DFT results

When ZnPdGaO4 [C2/m, monoclinic] (at 600 K) is calculated with DFT-r2SCAN, the lattice thermal conductivity within one 100 nm grain (a) is 3.6 W/(m K), the lattice thermal conductivity within one 100 nm grain (b) is 3.0 W/(m K) and the lattice thermal conductivity within one 100 nm grain (c) is 3.3 W/(m K).
When Na4MoSe5 [P1] is calculated with DFT-r2SCAN, the formation energy is -1.0 eV/atom.